When LiSrSeBr in #166 is calculated with r²SCAN+rVV10, the electron density of states mass is 1.5 m_e, the effective density of conduction states at 300 K is 4.6e+19 per cm³, the distance to the next conduction band is 0.23 eV, the hole mass is 2.1 m_e, the hole density of states mass is 3.7 m_e and the effective density of valence states at 300 K is 1.8e+20 per cm³. We ran r²SCAN+rVV10 on a Pm3̄m LuPd (100)/F4̄3m BN (110) junction (remark: this method failed a lab check: work of separation) and found that its work of separation is 2.23 J/m². When NbVC in P4/nmm is calculated with PET-MAD-S 1.6 (machine-learned potential), the shear modulus (Hill average) is 138.7 GPa, the Young's modulus (Hill average) is 349.1 GPa, the elastic constant C11 is 427.1 GPa, the elastic constant C12 is 199.5 GPa, the elastic constant C13 is 129.4 GPa and the elastic constant C33 is 406.2 GPa. We ran r²SCAN+rVV10 on C₁₀H₈Br₂CuI₂N₂ in #15 and found that its energy above hull is 301 meV/atom, its cohesive energy is 4.62 eV/atom, its density is 2.89 g/cm³ and its formation energy with spin-orbit coupling is -0.005 eV/atom.